Calculated properties

Within HSE06, wilhelmkleinite (ZnFe₂(AsO₄)₂(OH)₂) is found to have a calculated direct gap E_g^dir of 4.15 eV.

Within HSE06, Al₃As₂Sb [Pmn2₁, #31] is found to have a calculated band-gap energy of 1.3 eV.

Within r²SCAN+U, AgVO(AsO4) [C2/c] is found to have an effective electron mass at 3° to the c direction of 0.61 m_e and a conduction-band effective mass 3° off the bc-plane normal of 8.7 m_e.

Within r²SCAN, a neutral Al vacancy in Ba5Al5Sn [P-6m2] (site 2g at 0 0 0.33, Al-rich) is found to have an unrelaxed defect formation energy of 1.28 eV.

Holes in BaSi2O2N2 [Pbcn] was studied in HSE06 with spin–orbit coupling, where its thermopower at 900 K for a doping level of 1e+18 cm⁻³ equals 757 uV/K, its thermopower at 900 K for a doping level of 1e+19 cm⁻³ equals 559 uV/K, its thermopower at 900 K for a doping level of 1e+20 cm⁻³ equals 363 uV/K and its thermopower at 900 K for a doping level of 1e+21 cm⁻³ equals 185 uV/K.

CuGa₃P₂Se₂ [P4̄m2, #115] was studied in r²SCAN+rVV10, where its V/N equals 21 Å³ per atom.

Within r²SCAN+rVV10, amorphous Si87O7C6 at 2.470 g/cm³ (remark: a learned potential made the glass) is found to have an elastic modulus (E) of 125.499 GPa, an average distance between bonded atoms of 2.240 angstrom, an energy of formation from the elements of -0.028 eV/atom and a pressure of 1.874 GPa.

Within LDA, CrBiO₃ [Pm3̄m, #221] is found to have a magnetic moment per atom of 0.0 μ_B/atom. In the lab, CrBiO3 (C2/c) shows a saturation moment per atom of 0.01 μB (in a saturating field, approximate weak net moment of antiferromagnet, below 120 K).

LaTcO₅ [P4/nmm, #129] was studied in an independent-particle absorption spectrum (r²SCAN, shifted to HSE06's gap), where its calculated optical absorption edge minus bandgap equals 0.12 eV, its optical birefringence at 589 nm equals 0.168 and its n at 589 nm equals 2.20.

Within PET-OMat-S (machine-learned potential), ZnSi [Pnma, #62] is found to have a V/N of 17 Å³ per atom.

MnSnF6 [R-3] (temperature: 300) was studied in Boltzmann equation in the hybrid HSE06 (remark: without scattering by spins), where its average κ_L at 300 K (HSE06, BTE) equals 1.61 W/m·K, its lowest directional lattice thermal conductivity at 300 K from the Boltzmann transport equation with HSE06 equals 1.54 W/m·K and its ratio of maximum to minimum directional lattice thermal conductivity at 300 K from the Boltzmann transport equation with HSE06 equals 1.14.

Within r²SCAN+rVV10, Fmmm Cs2P3(001) on 4H SiC(10-10) is found to have a work of separation W_sep of 0.51 J m-2, a smallest cross-interface atomic separation of 3.18 angstrom and an interface dipole potential of -3.19 eV.

Within G0W0 with spin-orbit coupling, potassium metaantimonate [Fd3̄m, #227] is found to have a calculated band-gap energy of 4.0 eV.

Within r²SCAN, magnesium aluminium oxide spinel is found to have a hole Fröhlich polaron binding energy of 725 meV and a binding energy E_b of the Frohlich electron polaron of 161 meV.

Ti4Ni4In2BiSb [I-4] (-1% biaxial strain in the (001) plane) was studied in HSE06, where its min. optical phonon freq. at Γ (imag. as negative) equals 93.33 cm⁻¹.

Within HSE06, a (100) slab of PdAu₂Sn₆ [C2/m, #12] (10.1 Å film) is found to have a calculated band-gap energy of 0.0 eV.